First-principles data

| Crystal | Symmetry | Theory | Remark | Result |
|---|---|---|---|---|
| VHgCdO4 | Cm, no. 8 | DFT-LDA | another spin order may be lower | magnetic moment 0.96 μB/formula unit |
| BaTl2Cl4 | I-42d, no. 122 | r²SCAN+rVV10 | - | net moment 0.00 μB per formula unit |
| RbCN | R3m | DFT (PBEsol) | - | net moment 0.00 μB per formula unit |
| ZnMgLi2P2 | I-42d, no. 122 | r²SCAN+rVV10 | - | magnetic moment 0.00 μB per formula unit |
| Pt4Fe | I4/m, no. 87 | HSE06 hybrid DFT | - | magnetic moment per formula unit 5.22 μB |
| rubidium cyanate | Ima2, no. 46 | r²SCAN+rVV10 | - | net magnetic moment 0.00 μB/formula unit |
| SnGa2Cl8 | C2/m, no. 12 | optB86b-vdW | - | total magnetic moment per formula unit 0.00 μB |
| BiGeTe3 | R-3 | optB86b-vdW | - | total spin moment per formula unit 0.00 μB |
| YPtGe | Cmc21 | r2SCAN meta-GGA | - | net moment 0.00 μB/formula unit |
| U3InRb4O12 | I4/mmm, no. 139 | r²SCAN+U | - | magnetic moment 1.0 μB/formula unit |
| Cu24P7NSe16S16 | Cm, no. 8 | r²SCANh | - | magnetic moment per formula unit 0.00 μB |
| IrSc6O12 | R-3, no. 148 | r2SCAN meta-GGA | other calculations of this phase find no net moment | magnetic moment per formula unit 3.00 μB |
| ZnPb2F6 | Cmce, no. 64 | r2SCAN meta-GGA | - | magnetic moment 0.00 μB per formula unit |
| Rh4Cr | I4/m, no. 87 | r²SCAN+rVV10 | - | magnetic moment 1.72 μB per formula unit |
| Th7GdLaPb7Cl48 | P1, no. 1 | r²SCAN+rVV10 | the magnetic order is undecided | net magnetic moment 7.00 μB/formula unit |
| Rb2RuCl4F2 | C2/m | r²SCAN+rVV10 | - | net magnetic moment per formula unit 0.00 μB |
| B2AsP | I-42d | HSE06+D3 | - | magnetic moment 0.00 μB/formula unit |
| Bi3LuSr3 | Pnma, no. 62 | r²SCAN+rVV10 | - | net magnetic moment 0.00 μB per formula unit |
| LuAlO3 | R-3c | HSE06 hybrid DFT | - | magnetic moment per formula unit 0.00 μB |
| Ti8Mn2Co5Rh | I4/mmm | DFT (PBEsol) | doubtful; another spin order may be lower | total magnetic moment 1.39 μB per formula unit |
| Ni6FeMn | P4/mmm, no. 123 | DFT (PBE) | - | magnetic moment 9.90 μB/formula unit |
| TaK3O4 | P-62m, no. 189 | r2SCAN meta-GGA | - | magnetic moment 0.00 μB/formula unit |
| rock salt strontium monoxide | - | r²SCAN+rVV10 | - | total spin moment 0.00 μB per formula unit |
| Mg7K7H8F13 | P-4m2, no. 115 | r2SCAN meta-GGA | - | total spin moment 0.00 μB/formula unit |